Calculated properties

With r2SCAN+rVV10, we obtain for monoclinic Li2BaGeTe3S (Cm, #8) a unit-cell volume of 470.2 Å³, a number of atoms in the cell of 16 and a volume per atom of 29.39 Å³. Calculations on cubic Zr4C3P (Pm-3m, #221) with LAK yield a unit-cell volume (Z = 1) of 118.5 Å³. With r2SCAN+D4, we obtain for C16 Zr2Ni (I4/mcm, #140) a unit-cell volume (12 atoms) of 218.5 Å³. Calculations on orthorhombic ErFe5Al7 (Imm2, #44) with PBE yield a unit-cell volume of 373.1 Å³ and a number of atoms in the cell of 26. Calculations on rhombohedral hexabromodisilane (R-3, #148) with SevenNet-l3i5+D3(BJ) (machine-learned potential) yield a unit-cell volume (hexagonal axes, 24 atoms) of 812.6 Å³ and a volume per atom of 33.86 Å³. With PBEsol, we obtain for tetragonal TaNi2Al5 (I4/mmm, #139) a unit-cell volume (Z = 2) of 219.1 Å³. Calculations on cubic Gd7Rh17 (P-43m, #215) with r2SCAN yield a unit-cell volume of 419.0 Å³ and a number of atoms in the cell of 24. Calculations on tetragonal hafnium diantimonide (P4/nmm, #129) with vdW-DF-cx yield a unit-cell volume (6 atoms) of 142.7 Å³. With r2SCAN, we obtain for tetragonal MgNiGa (P4/nmm, #129) a unit-cell volume of 94.68 Å³ and a number of formula units Z of 2. Calculations on rhombohedral ZnGeCl6 (R-3, #148) with PBE yield a unit-cell volume (hexagonal axes, Z = 3) of 544.9 Å³. Calculations on Ti3SSe3Te2 (P3m1) with BEEF-vdW yield a unit-cell volume of 224.1 Å³ and a number of atoms in the cell of 9. With r2SCAN, we obtain for orthorhombic Mn2SeSO8 (Amm2, #38) a unit-cell volume of 301.5 Å³ and a number of atoms in the cell of 24. With HSE06, we obtain for monoclinic Co2Ir2Ni (Cm, #8) a unit-cell volume (Z = 2) of 128.3 Å³. Calculations on monoclinic CuZnAl2Si3BN8 (Pc, #7) with HSE06 yield a unit-cell volume (32 atoms) of 302.1 Å³ and a volume per atom of 9.440 Å³. With MACE-MPA-0 (machine-learned potential), we obtain for orthorhombic In3Al3P2As4 (C222, #21) a unit-cell volume of 607.4 Å³ and a number of atoms in the cell of 24. Calculations on cadmium telluride with PET-OMat-S (machine-learned potential) yield a unit-cell volume of 291.0 Å³ and a number of formula units Z of 4. Calculations on hexagonal cadmium sulphide (P6_3mc, #186) with WC yield a unit-cell volume (8 atoms) of 200.8 Å³ and a volume per atom of 25.10 Å³. Calculations on rhombohedral iron palladium (R-3m, #166) with EAM (force field) yield a unit-cell volume (hexagonal axes, Z = 3) of 79.69 Å³ and a volume per atom of 13.28 Å³. With r2SCAN, we obtain for orthorhombic Sr10Ni5O19 (Immm, #71) a unit-cell volume (68 atoms) of 886.0 Å³ and a volume per atom of 13.03 Å³. With r2SCAN, we obtain for BaSrBiSbO6 (Cm) a unit-cell volume of 305.2 Å³, a number of formula units Z of 2 and a volume per atom of 15.26 Å³. With r2SCAN+D3(BJ), we obtain for TaReS3Te (P3m1) a unit-cell volume (Z = 1) of 118.0 Å³ and a volume per atom of 19.67 Å³. With r2SCAN, we obtain for Nb3CrC4 (Pm-3m) a unit-cell volume (8 atoms) of 86.91 Å³ and a volume per atom of 10.86 Å³. Calculations on Bi3Ta2N3O4 (I-4m2) with r2SCAN yield a unit-cell volume of 329.9 Å³ and a number of formula units Z of 2. With r2SCAN, we obtain for HfFeSb (F-43m) a unit-cell volume (12 atoms) of 229.1 Å³.